Computed values

compound & space group & functional & result \\
\hline
white tin (tin) & - & SevenNet-l3i5 (machine-learned potential) & conventional cell volume 113.5 Å³; number of atoms in the cell 4 \\
As2GaSc & P3m1 & r²SCAN & conventional cell volume (Z = 1) 103.0 Å³; volume per atom 25.75 Å³ \\
Ca2N (dicalcium nitride) & R-3m & LAK & conventional cell volume (hexagonal axes, Z = 3) 218.4 Å³ \\
Al4CO4 (aluminum tetraoxycarbide) & Cmc21 & r2SCAN+D4 & conventional cell volume (36 atoms) 441.5 Å³; volume per atom 12.27 Å³ \\
CdInY & P63mc & r²SCAN & conventional cell volume (6 atoms) 150.1 Å³; volume per atom 25.02 Å³ \\
Mg3Ni2Y & P6/mmm & optB86b-vdW & conventional cell volume 110.5 Å³; number of formula units Z 1 \\
Al2As4Sr3 & C2/c & r²SCAN & conventional cell volume 972.0 Å³; number of formula units Z 4 \\
K2Na2Cd4Bi3As & I4mm & GGA-PBEsol & conventional cell volume (Z = 2) 707.9 Å³ \\
Na2TiWO6 & R3 & MS2 & conventional cell volume (hexagonal axes, Z = 3) 337.8 Å³ \\
Al2SnZr5 & I4/mcm & r²SCAN & conventional cell volume 686.7 Å³; number of formula units Z 4 \\
AlGaAsSb & Cc & HISS & conventional cell volume 407.2 Å³; number of formula units Z 4 \\
CuFeS2 & P21/c & r²SCAN & conventional cell volume (16 atoms) 295.5 Å³; volume per atom 18.47 Å³ \\
MnNiTe4 & P2/m & r2SCAN+rVV10 & conventional cell volume 146.8 Å³; number of atoms in the cell 6 \\
wurtzite indium(III) arsenide & P63mc & SCAN0 & conventional cell volume (Z = 2) 110.5 Å³; volume per atom 27.63 Å³ \\
BaPbSnO4 & Cmc21 & GAM & conventional cell volume 480.5 Å³; number of formula units Z 4 \\
AuCs3Ge4 & Pmmn & r2SCAN+D3(BJ)-ATM & conventional cell volume 575.5 Å³; number of atoms in the cell 16; volume per atom 35.97 Å³ \\